Simulation summary

r2SCAN+rVV10 predicts that HfTeSe (P3m1) has a band centre from the Fermi level (filled shells, Se 4p) of -3.64 eV.
DFT-r2SCAN predicts that IrSrSi₂ (Cmcm) has an interband ε2 (0.5 eV) of 45, an interband ε2 (0.75 eV) of 30, an interband ε2 (1 eV) of 21, an interband ε2 (1.25 eV) of 19, an interband ε2 (1.5 eV) of 14 and an interband ε2 (2 eV) of 9.7.
DFT-r2SCAN predicts that Cu₂Mg₅Ba (Immm) has a width of hyperbolic range of 0.00 eV and a mean interband ε2 from 800 to 2500 nm of 39.
DFT-r2SCAN predicts that cobaltite (cobalt arsenide sulfide) has an electron mass (along b) of 2.2 m_e, an electron mass (along a) of 2.5 m_e and an electron mass (along c) of 2.8 m_e.
r2SCAN+rVV10 predicts that IrLa₄Te₃ (P2/c) has a nearest neighbours (La–Ir) of 2.81 Å and a nearest neighbours (La–Te) of 3.17 Å.
r2SCAN + spin-orbit coupling predicts that ZrCoCuS₄ (Imma) (remark: The undoped crystal's own electrons and holes change the coefficient by 10 μV/K or more up to 10¹⁸ per cm³ at 300 K, up to 10²⁰ at 600 K and up to 10²⁰ at 900 K, and the second set's often at heavier doping and lower temperature too. Those values, of which some even have their sign reversed, hang on the gap, and on giving electrons and holes the same relaxation time. r2SCAN usually makes a gap too narrow) has a undoped Seebeck coefficient (c, 300 K) of -158 μV/K, a undoped Seebeck coefficient (c, 600 K) of -93 μV/K and a undoped Seebeck coefficient (c, 900 K) of -63 μV/K.
DFT-r2SCAN gives Au8In3Ge2 (C2/m) a nearest neighbours (Au–Ge) of 2.50 Å, a nearest neighbours (Au–Au) of 2.74 Å and a nearest neighbours (Au–In) of 2.81 Å.
r2SCAN+rVV10 predicts that InAgSiSe₄ (I4̄) has a theoretical band gap of 1.8 eV.
r2SCAN with HSE06 band edges predicts that W on Nb's site in Sr2AlNbO6 (Fm-3m) (remark: further charges may be stable) has a unpaired electrons (charge +1) of 0.00, a unpaired electrons (charge 0) of 1 and a unpaired electrons (charge -1) of 2.
strained cells' levels (r2SCAN, without spin-orbit coupling) predicts that ThCu₂Sr₂Se₅ (C2/m) has a holes' deformation potential of 1.0 eV.
DFT-r2SCAN predicts that Ag2ClF2 (Fddd) has a nearest neighbours (Ag–F) of 2.22 Å and a nearest neighbours (Ag–Cl) of 2.48 Å.
r2SCAN+U predicts that Co₂CdSrF₈ (Cmmm) has a field gradient Vzz (Sr) of 2.71 ×10²¹ V/m², a field gradient's asymmetry (Sr) of 0.42, a quadrupole coupling size (Sr) of 20.0 MHz, a highest NQR line (Sr) of 3.28 MHz, a field gradient Vzz (Cd) of -1.84 ×10²¹ V/m² and a field gradient's asymmetry (Cd) of 0.13.
r2SCAN+rVV10 with HSE06 band edges predicts that O on S's site in delta-GeS2 (I41/acd) (site 32g at 0.03 0.01 0.88) (remark: further charges may be stable) has a unpaired electrons (charge +1) of 1 and a unpaired electrons (charge 0) of 0.00.
DFT-r2SCAN gives Zn₅TeSe₄ (I4̄m2) an energy above hull of 15 meV/atom, a cohesive energy of 2.75 eV/atom, a density of 5.37 g/cm³ and a formation energy with spin-orbit coupling of -0.776 eV/atom.
DFT-r2SCAN predicts that Au₄Ag (C2/m) has a resistivity times mean free path along worst axis of 10.7 ×10⁻¹⁶ Ω m².
DFT-r2SCAN gives Mg₅S₄Se (R3m) a hole mass (harmonic mean over directions) of 0.754 m_e.
r2SCAN+rVV10 predicts that single-layer ZrS₂ supported on Sc(0001) (remark: the sheet didn't stay whole) has a unrelaxed work of separation of 3.293 J/m², a spacing of 1.804 Å, a work function of the contact of 3.656 eV and a change of vacuum level on adding the sheet of 1.556 eV.
PET-OMat-S (machine-learned potential) gives AlIn₃N₂As₂ (R3m) a lowest optical phonon at the zone centre (negative if imaginary) of 42.53 cm⁻¹.
DFT-r2SCAN predicts that Nb10Si6C (P-31m) has a colour CIELAB (L*) of 78, a colour CIELAB (a*) of 3, a colour CIELAB (b*) of 4 and a colour CIELAB (C*) of 5.
PBE0 predicts that BeLiBO₃ (P2₁/c) has a magnetic moment of 0.0 μB/atom.
r2SCAN with HSE06 band edges predicts that F_{O} in Zr₃SiO₈ (I4̄2m) (8i site at (0.19, 0.19, 0.16), under the growth conditions most favorable for the defect) (remark: further charges may be stable) has a formation energy with Fermi level at valence band top (charge +1) of -3.71 eV and a formation energy with Fermi level at valence band top (charge 0) of 1.09 eV.
DFT-r2SCAN gives ZnAgZr₄ (P4/mmm) a unscreened plasma energy of free electrons of 3.31 eV, a least unscreened plasma energy over polarisations of 2.89 eV, a lowest plasmon of 13.66 eV, a plasmonic quality −ε1/ε2 at 633 nm of 0.05, a sunlight absorbed by an opaque piece of 41 % and a daylight through a 10 nm film of 19 %.
PET-MAD-S 1.6 (machine-learned potential) gives AlKS₂ (C2) a bulk modulus of 18 GPa.
DFT-r2SCAN predicts that the (101̄) surface plane of GaZn₂PN₄ (Pm) has a surface energy of 1.6 J/m2.